Calculated properties

Formula  Space group  System  Method  Remark  Result
sodium monosilicide  C2/c, monoclinic  Al-for-Si substitution (AlSi), 8f site at (0.1, 0.46, 0.86)  HSE06  further charges may be stable  E(+1/0) - E$_{VBM}$ 0.24 eV; E$_{CBM}$ - E(+1/0) 1.44 eV; E(0/-1) - E$_{VBM}$ 0.64 eV; E$_{CBM}$ - E(0/-1) 1.04 eV
monoclinic ZrO2  P21/c  Hf on Zr's site next to Si on Zr's site  HSE06  -  E(+1/0) - E$_{VBM}$ 0.72 eV; E$_{CBM}$ - E(+1/0) 4.49 eV; E(0/-1) - E$_{VBM}$ 4.71 eV; E$_{CBM}$ - E(0/-1) 0.50 eV
MgHgZn2Se4  I-42m  Mg vacancy  HSE06  further charges may be stable  E(+2/0) - E$_{VBM}$ 0.43 eV; E$_{CBM}$ - E(+2/0) 1.54 eV; E(0/-2) - E$_{VBM}$ 0.97 eV; E$_{CBM}$ - E(0/-2) 1.01 eV
RhPSe  P213  interstitial H  r2SCAN with HSE06 band edges  -  E(+1/-1) - E$_{VBM}$ 1.25 eV; E$_{CBM}$ - E(+1/-1) 0.60 eV
InGaZnO4  P2/m  vacancy of Zn next to interstitial H, an ordered alloy  PBE0  the host may rearrange around v_Zn–H_i(+1)  E(+1/-1) - E$_{VBM}$ 1.23 eV
AlCa$_{3}$P$_{3}$  Pnma, orthorhombic  Ca antisite on the Al site (CaAl)  r2SCAN with HSE06 band edges  further charges may be stable  E(0/-1) - E$_{VBM}$ 0.26 eV; E$_{CBM}$ - E(0/-1) 1.30 eV
Ca$_{3}$SiO  Imma, orthorhombic  Ca self-interstitial (Ca$_{i}$)  HSE06  further charges may be stable  E(+2/+1) - E$_{VBM}$ 0.58 eV; E$_{CBM}$ - E(+2/+1) 0.01 eV; E(+1/0) - E$_{VBM}$ 0.59 eV; E$_{CBM}$ - E(+1/0) 0.00 eV
Ge3Sb2O9  P63/m  Cl on O's site, site 12i at 0.1 0.43 0.1  r2SCAN+rVV10 with HSE06 band edges  -  E(+1/-1) - E$_{VBM}$ 2.27 eV; E$_{CBM}$ - E(+1/-1) 2.21 eV
SbO$_{2}$F  Cc, monoclinic  S-for-F substitution (SF)  r2SCAN with HSE06 band edges  further charges may be stable  E(+3/+1) - E$_{VBM}$ 1.55 eV; E$_{CBM}$ - E(+3/+1) 1.69 eV; E(+1/0) - E$_{VBM}$ 2.66 eV; E$_{CBM}$ - E(+1/0) 0.58 eV; E(0/-1) - E$_{VBM}$ 2.94 eV; E$_{CBM}$ - E(0/-1) 0.29 eV
CdMg$_{2}$Se$_{3}$  Cc, monoclinic  Se antisite on the Cd site (SeCd)  HSE06  further charges may be stable  E(+2/+1) - E$_{VBM}$ 0.35 eV; E$_{CBM}$ - E(+2/+1) 2.53 eV; E(+1/0) - E$_{VBM}$ 0.79 eV; E$_{CBM}$ - E(+1/0) 2.10 eV; E(0/-2) - E$_{VBM}$ 2.22 eV; E$_{CBM}$ - E(0/-2) 0.67 eV
epsilon-bismuth sesquioxide  -  S-for-O substitution (SO), Wyckoff position 8e at (0.13, 0.06, 0.83)  DD-RSH-CAM  further charges may be stable  E(+4/+3) - E$_{VBM}$ 0.07 eV; E$_{CBM}$ - E(+4/+3) 3.88 eV; E(+3/+2) - E$_{VBM}$ 1.14 eV; E$_{CBM}$ - E(+3/+2) 2.80 eV; E(+2/0) - E$_{VBM}$ 1.95 eV; E$_{CBM}$ - E(+2/0) 1.99 eV
Na2PtH6  Fm-3m  Pt vacancy  r2SCAN with HSE06 band edges  -  E(+2/+1) - E$_{VBM}$ 3.41 eV; E$_{CBM}$ - E(+2/+1) 1.19 eV; E(+1/0) - E$_{VBM}$ 3.44 eV; E$_{CBM}$ - E(+1/0) 1.17 eV
ordered Hg$_{0.5}$Cd$_{0.5}$Te  P$\bar{4}$m2, tetragonal  Fe-for-Cd substitution (FeCd)  r2SCAN+rVV10 with HSE06 band edges  -  E(+1/0) - E$_{VBM}$ 0.31 eV; E$_{CBM}$ - E(+1/0) 0.41 eV
BiScO3  R3c  Sn on Bi's site  DD-RSH-CAM  -  E(+1/-1) - E$_{VBM}$ 2.91 eV; E$_{CBM}$ - E(+1/-1) 1.97 eV
melt-quenched amorphous Al$_{42.86}$N$_{14.29}$O$_{42.86}$  -  Cl-for-N substitution (ClN), average over sites  HSE06  this method failed its lab check in oxides; a learned potential made the glass; the carrier often lies away from the defect  E(+2/0) - E$_{VBM}$ 3.46 eV; E$_{CBM}$ - E(+2/0) 1.11 eV
rubidium chloroplatinate  Fm$\bar{3}$m, cubic  Ni-for-Pt substitution (NiPt)  r2SCAN+rVV10 with HSE06 band edges  further charges may be stable  E(0/-1) - E$_{VBM}$ 2.18 eV; E$_{CBM}$ - E(0/-1) 0.97 eV; E(-1/-2) - E$_{VBM}$ 3.09 eV; E$_{CBM}$ - E(-1/-2) 0.06 eV